Simulation summary

TlCuZrS3 (Cmcm) by BSE on r2SCAN -> X-ray linear dichroism (XLD) at the sulfur K edge 0.17 Mb, energy of the first S K-edge peak below the conduction band minimum (BSE) -0.4 eV